1. AlNaSiO₄ in I4̄, tetragonal, I4̄ site ordering, fraction of unlike pairs = 33%: SevenNet-l3i5 (machine-learned potential) energy relative to the I-4 order with 100% unlike pairs 87.53 meV/atom